Computed values

WV3S6 (P6322)
functional: r²SCAN+rVV10
conventional cell volume (Z = 2): 328.4 Å³

NaCl-type NaI
functional: PBE
cell volume V: 278.5 Å³
number of formula units Z: 4